Calculated properties

1. Ca$_{2}$PtZn (space group #38): r2SCAN unit cell volume 194.8 Å³, number of atoms in the cell 8
2. Ta4ZrRh (space group P4/mmm): HSE06 unit cell volume 107.9 Å³, number of formula units Z 1, volume per atom 17.98 Å³
3. PdPbF6 (space group R-3): PBEsol (remark: doubtful: two programs disagree under PBEsol) unit cell volume (hexagonal axes) 389.7 Å³, number of formula units Z 3, volume per atom 16.24 Å³
4. Ag$_{2}$GeTe$_{3}$ (space group #36): vdW-DF2 unit cell volume 858.8 Å³, number of atoms in the cell 24, volume per atom 35.79 Å³
5. InGaAlN$_{3}$ (space group #156): PET-OMat-S (machine-learned potential) unit cell volume 76.51 Å³, number of formula units Z 1
6. SnBi$_{2}$Te$_{4}$ (space group #119): PET-OMat-S (machine-learned potential) unit cell volume 504.9 Å³, number of atoms in the cell 14
7. Ti$_{2}$TaAl$_{5}$ (space group #25): PBEsol unit cell volume 126.0 Å³, number of formula units Z 1
8. Sc$_{2}$PtZn$_{16}$ (space group #160): r2SCAN unit cell volume (hexagonal axes) 849.9 Å³, number of atoms in the cell 57, volume per atom 14.91 Å³
9. TaNiTe$_{2}$ (space group #53): r²SCAN+rVV10 unit cell volume 362.4 Å³, number of atoms in the cell 16
10. scandium niobate (space group #65): r2SCAN unit cell volume 142.4 Å³, number of formula units Z 2
11. Sc2GaN3 (space group Cmc21): r2SCAN unit cell volume 303.5 Å³, number of formula units Z 4
12. double perovskite Ba$_{2}$CaTeO$_{6}$: r2SCAN unit cell volume 594.7 Å³, number of formula units Z 4
13. LiIr$_{2}$B (space group #123): r2SCAN unit cell volume 48.32 Å³, number of atoms in the cell 4
14. Lu$_{2}$PdPtP$_{2}$ (space group #8): HSE12s unit cell volume (12 atoms) 217.7 Å³, volume per atom 18.14 Å³
15. Li3VO4 (space group C2/m): WC unit cell volume 132.8 Å³, number of formula units Z 2
16. Sc$_{3}$Pd$_{2}$Cu (space group #164): HISS unit cell volume (12 atoms) 214.0 Å³, volume per atom 17.83 Å³
17. β-gold monoselenide: r²SCAN+rVV10 unit cell volume (8 atoms) 188.2 Å³, volume per atom 23.53 Å³
18. BiAtBr$_{4}$ (space group #15): r²SCAN+rVV10 unit cell volume (Z = 4) 946.8 Å³
19. HfTe (space group #109): LDA+SOC unit cell volume (Z = 4) 177.7 Å³
20. CaY (space group #164): r2SCAN unit cell volume (4 atoms) 149.2 Å³
21. CsEuS$_{2}$ (space group #194): SevenNet-l3i5 (machine-learned potential) unit cell volume (Z = 2) 253.5 Å³
22. ordered Ga$_{0.5}$Al$_{0.5}$N (space group #8): PBEsol unit cell volume 174.6 Å³, number of atoms in the cell 16
23. ordered GeSe$_{0.25}$Te$_{0.75}$ (space group #123): PET-OMAD-S (machine-learned potential) unit cell volume (8 atoms) 197.7 Å³
24. TiZr2N3 (space group I4/mmm): PW91 unit cell volume (12 atoms) 137.9 Å³, volume per atom 11.49 Å³